rhombohedral BiWN$_{3}$ [R3c] was studied in GGA-PBEsol (remark: doubtful: the cell is unstable against strain in DFT), where its elastic tensor component C$_{11}$ equals 324.2 GPa, its elastic tensor component C$_{12}$ equals 154.9 GPa, its elastic tensor component C$_{13}$ equals 74.07 GPa, its elastic tensor component C$_{33}$ equals 180.9 GPa and its elastic tensor component C$_{44}$ equals -75.24 GPa.
Within HSE, Ru on Al's site in amorphous HfAl2O5 (mean over sites) (remark: this method missed its lab check; a learned potential made the glass; only 3 of 6 sites gave a value; often inside a band) is found to have a vertical trap level above the valence band edge for q = +2 → +3 of -0.69 eV and a vertical trap depth below the conduction band edge for q = +2 → +3 of 6.36 eV.
Within r²SCAN, tetragonal La$_{9}$In$_{2}$Ga [P4/mmm] is found to have a shortest La–Ga distance of 3.49 Å, a d$_{NN}$(La–La) of 3.49 Å and a shortest La–In distance of 3.56 Å.
Rb2ThBr4Cl2 [C2/m, no. 12] was studied in HSE, where its calculated band gap equals 5.36 eV.
Within HSE, monoclinic Cd$_{2}$As$_{3}$I [C2/c] is found to have a calculated direct band gap of 1.84 eV, a calculated band gap with SOC of 1.44 eV and a calculated smallest same-k valence-to-conduction gap with SOC of 1.81 eV.
tetragonal YCu$_{2}$Al$_{9}$ [I4$_{1}$/amd] was studied in r²SCAN, where its ε$_{1}$ at 633 nm equals -27 and its imaginary dielectric function ε$_{2}$(633 nm) equals 29.
Within r2SCAN+rVV10, MnSnS3 [Pnma] is found to have a Mn 3d projected DOS at the Fermi level (states/eV per Mn atom) of 0.28, a Sn 5s projected DOS at the Fermi level (states/eV per Sn atom) of 0.056, a Sn 5p projected DOS at the Fermi level (states/eV per Sn atom) of 0.063 and a S 3p projected DOS at the Fermi level (states/eV per S atom) of 0.17.
Within r2SCAN+rVV10, AcTeBr [Pnma] is found to have a m*$_{h}$,∥c of 0.37 m0, a hole effective mass along b of 1.2 m0 and a hole mass along the a-axis of 2.2 m0.
monoclinic SbSe$_{2}$ [C2/m] was studied in perturbation theory (r2SCAN), where its electronic dielectric constant supplied to AMSET equals 14.3.
Within r²SCAN, monoclinic Ca$_{2}$PdNbO$_{6}$ [P2$_{1}$/m] (at 600 kelvin) is found to have a κ$_{ph}$ ∥ a of 2.8 W/(m K), a lattice thermal conductivity κ$_{l}$ in the b direction of 3.2 W/(m K) and a lattice thermal conductivity κ$_{l}$ in the c direction of 2.5 W/(m K).
monoclinic ScTa$_{5}$C$_{4}$ [C2/m] was studied in r²SCAN, where its interband contribution to ε$_{2}$ at 3 eV equals 13 and its interband contribution to ε$_{2}$ at 5 eV equals 11.
Within r2SCAN+rVV10 shifted to the HSE06 gap, SnBr4·5H2O [C2/c] is found to have a threshold energy for direct absorption of 1 per micrometer of 3.66 eV, a calculated E$_{onset}$ − E$_{g}$ of 0.10 eV, a threshold energy for direct absorption of 10 per micrometer of 4.19 eV, an absorption coefficient at 589 nm from direct transitions of 0.00 per μm and a η$_{max}$ of an ideal 0.5 μm thick solar cell (direct transitions only) of 0.7 %.
monoclinic C$_{3}$H$_{10}$BF$_{4}$N [P2$_{1}$/m] was studied in r2SCAN+rVV10, where its G equals 8.5 GPa, its elastic modulus (E) equals 21.7 GPa, its transverse contraction ratio equals 0.28, its D$_{calc}$ equals 1.56 g/cm³, its bulk modulus (K) equals 16.4 GPa and its universal anisotropic index equals 0.51.
Within MS1, cubic WP [Fm$\bar{3}$m] is found to have an average DOS within approximately ±0.2 eV of the Fermi level of 0.998 states/eV per atom, a ⟨v$_{F}$⟩ of 5.843 10⁵ m/s and an E − E(Pnma) of 885.6 meV per atom.
Within r²SCAN, tetragonal W$_{2}$FePt [P4/mmm] is found to have a width of the photon-energy range with hyperbolic dispersion of 0.00 eV and an avg. Im ε$_{inter}$ for λ from 800 to 2500 nm of 54.
cubic LaYAgAl [F$\bar{4}$3m] was studied in r²SCAN, where its spectral position of the reflectivity minimum equals 500 nm and its reflectivity at the dip wavelength equals 47 %.
Within r²SCAN, trigonal CmCuZnP$_{2}$ [P3m1] is found to have a ρλ product along the least favorable axis of 263 ×10⁻¹⁶ Ω m² and a charge-current spin polarization P$_{j}$ of 100 %.
A random substitutional alloy of Sn$_{0.762}$Cr$_{0.238}$Se$_{2}$ [P$\bar{3}$m1] was studied in r2SCAN+rVV10, where its mean first-shell distance R for Sn–Se pairs equals 2.71 Å and its mean first-shell distance R for Cr–Se pairs equals 2.55 Å.
rhombohedral Y$_{6}$PtO$_{12}$ [R$\bar{3}$] was studied in r²SCAN, where its net magnetic moment μ equals 0.11 Bohr magnetons per atom.
tetragonal Y$_{2}$Co$_{3}$IrP$_{4}$ [P$\bar{4}$m2] was studied in r²SCAN, where its ρλ product along the least favorable axis equals 31.8 ×10⁻¹⁶ Ω m².
Tb4Ir7Ge6 [Im-3m] was studied in r²SCAN, where its Tb 5d projected DOS at the Fermi level (states/eV per Tb atom) equals 0.36, its Ir 5d projected DOS at the Fermi level (states/eV per Ir atom) equals 0.35, its Ge 4s projected DOS at the Fermi level (states/eV per Ge atom) equals 0.009 and its Ge 4p projected DOS at the Fermi level (states/eV per Ge atom) equals 0.12.
Within r2SCAN+rVV10, monoclinic Ba$_{3}$Pd$_{2}$As$_{4}$ [C2/m] is found to have a plasma frequency of 2.39 eV, an RMS Fermi velocity of 3.94 ×10⁵ m/s, a bulk resistivity × electron mean free path of 38.7 ×10⁻¹⁶ Ω m², a minimum unscreened plasma frequency of 1.23 eV, a Drude plasma energy (maximum over directions) of 3.03 eV and a best-axis ρλ of 26.0 ×10⁻¹⁶ Ω m².
rhombohedral LiSr$_{3}$PtO$_{6}$ [R$\bar{3}$c] was studied in r²SCAN, where its ρλ product along the least favorable axis equals 66.2 ×10⁻¹⁶ Ω m² and its charge-current spin polarization P$_{j}$ equals -99 %.
Within r²SCAN, CaY2Zn2 [Cmcm] is found to have a bulk modulus B of 47 GPa.